Simulation summary

Within r²SCAN+rVV10, Pnma SrSnO3(010) on R-3m CuCrO2(1-102) is found to have an interface separation energy of 2.23 J/m^2, a shortest film–substrate distance of 1.97 angstrom and an interfacial dipole energy of -0.51 eV.

tetragonal calcium peroxide (001) covered by cubic magnesium ditelluride (100) was studied in r²SCAN+rVV10, where its interface separation energy equals 0.70 J/m^2, its shortest film–substrate distance equals 1.89 angstrom and its interfacial dipole energy equals 0.31 eV.

tetragonal Si3Ge(110) [diamond structure (100)] covered by cubic cesium bromide (110), lattice match 2 was studied in r²SCAN+rVV10, where its interface separation energy equals 0.303 J/m^2, its shortest film–substrate distance equals 2.41 angstrom and its interfacial dipole energy equals -0.924 eV.

Within r²SCAN+rVV10, cubic aluminum phosphide (111)A covered by monoclinic lanthanum niobate (22-1), lattice match 2 is found to have an interface separation energy of 1.60 J/m^2, a shortest film–substrate distance of 1.78 angstrom and an interfacial dipole energy of -0.507 eV.